Simulation summary

| compound | space group | theory | result |
|---|---|---|---|
| monoclinic LiN<sub>3</sub> | C2/m, #12 | revPBE | unit cell volume 98.48 Å³; number of formula units Z 2; volume per atom 12.31 Å³ |
| triclinic HgCrF<sub>8</sub> | P-1, #2 | r²SCAN+rVV10 | unit cell volume 130.4 Å³; number of formula units Z 1 |
| trigonal CsYMnBr<sub>6</sub> | P312, #149 | PBEsol | unit cell volume 343.8 Å³; number of atoms in the cell 9 |
| rhombohedral TaCu | R-3m, #166 | PBEsol | unit cell volume (hexagonal axes) 90.34 Å³; number of atoms in the cell 6; volume per atom 15.06 Å³ |